r²SCAN+rVV10 run on Ta3N5 (001) [Cmcm] on top of RbErS2 (0001) [R-3m] finished: work of separation W_sep = 0.25 J/m², shortest interatomic distance across the interface = 2.94 angstrom, interfacial dipole = 1.34 eV
r²SCAN run on Cu3In2GaSe6 in C2, No. 5 finished: modulus of rigidity (G) = 26 GPa, E = 68 GPa
HSE06 run on BaCu2O2 in I4_1/amd, No. 141 finished: theoretical min. direct gap = 2.61 eV, mass density = 5.92 g/cm3, energy above the lowest-energy combination of other phases = -51 meV per atom
GAM run on CoAg5Al in I4mm finished: mean density of states in a window of roughly ±0.2 eV centred on E_F = 0.625 states/eV per atom, spin polarisation near the Fermi level = -56.60 %, maximum spin magnetic moment on a single atom = 1.928 μB
PBEsol run on Hg8N4ICl3 in P-3m1 (remark: doubtful: the cell and its end members may not have kept one structure) finished: E_mix (ref. Hg2NCl and Hg2NI, both P63/mmc) = 4.799 meV per atom
r²SCAN run on La2OS2 in Pnma, No. 62 finished: 3p orbital population per S atom (occupied states) = 4.7, normalized first moment of the occupied S 3p projected density of states about the VBM = -1.36 eV
r²SCAN+rVV10 run on Y4SnBi2 in I-42d finished: Fermi-level density of states g(E_F) in the presence of SOC = 0.41 per eV per atom
r²SCAN+rVV10 run on C9H18S2Te in P21 finished: modulus of rigidity (G) = 5.1 GPa, E = 13.5 GPa, Poisson ratio = 0.32, mass density = 1.85 g/cm3, bulk modulus (K) = 11.9 GPa, elastic anisotropy index Aᵁ = 1.7